According to r²SCAN, tetragonal HoCoC [P4_2/mmc] has a Ho 5d partial density of states at the Fermi level per eV per Ho atom of 0.083, a Co 3d partial density of states at the Fermi level per eV per Co atom of 0.56 and a C 2p partial density of states at the Fermi level per eV per C atom of 0.088.
According to r²SCAN, SrPtGeSi2 [I4mm] has an average QTAIM atomic volume of Sr of 17.5 Å^3, an average QTAIM atomic volume of Pt of 26.0 Å^3, an average QTAIM atomic volume of Ge of 20.6 Å^3 and an average QTAIM atomic volume of Si of 16.0 Å^3.
According to r2SCAN+U, Ni4Ta2O9 [P-3c1] has a distance to the convex hull of 17 meV atom⁻¹, a density of 7.73 g/cm³ and a spin-orbit-corrected formation energy per atom of -2.151 eV/atom.
At the r²SCAN level, tetragonal HfRu2IrB [P4/mmm] shows an imaginary part of the interband dielectric function at 0.5 eV of 19, an imaginary part of the interband dielectric function at 0.75 eV of 18, an imaginary part of the interband dielectric function at 1 eV of 20, an imaginary part of the interband dielectric function at 1.25 eV of 13, an imaginary part of the interband dielectric function at 1.5 eV of 10 and an imaginary part of the interband dielectric function at 2 eV of 14.
At the r²SCAN level, cubic NiAl [P2_13] shows a C11 of 312 GPa, a C12 of 99.3 GPa and a C44 of 82.3 GPa.
At the r2SCAN+rVV10 level, TiO2(101) [I4_1/amd] covered by SrBi2O4(100) [C2/m] shows a work of separation W_sep of 0.57 J m-2, a shortest interatomic distance across the interface of 1.87 Å and an interface dipole Δ of -2.23 eV.
At the r²SCAN level, monoclinic Sc2AlGe [P2_1/m] shows a D(E_F) of 0.60 per eV per atom.
At the r²SCAN level, tetragonal Y2Ni2Au [P4/mbm] shows a principal EFG component V_zz at the Y site of 3.64 ×10²¹ V/m², an Y-site field-gradient asymmetry parameter of 0.75, a principal EFG component V_zz at the Ni site of 6.13 ×10²¹ V/m², a Ni-site field-gradient asymmetry parameter of 0.10, an absolute value of eQV_zz/h at the nickel nucleus of 24.0 MHz and a frequency of the uppermost Ni NQR line of 12.0 MHz.
According to r²SCAN, the trigonal Zr6N(10-10) surface [P-31m] (terminated by 2 Zr over Zr2N) has a displacement of surface zirconium atoms away from the middle of the slab of -0.12 Å.
At the r²SCAN level, tetragonal CrZnAl2 [P4/mmm] shows a volume of 14.4 Å3/atom.
According to r2SCAN+U+SOC, hole carriers in hexagonal SrNiO3 [P6_3mc] has a peak thermoelectric power factor per relaxation time at 300 K of 5.8 ×10¹⁰ W/(m K² s), a peak thermoelectric power factor per relaxation time at 600 K of 13 ×10¹⁰ W/(m K² s) and a peak thermoelectric power factor per relaxation time at 900 K of 24 ×10¹⁰ W/(m K² s).
According to r2SCAN+U, trirutile Cr2WO6 has a bulk modulus K of 233 GPa.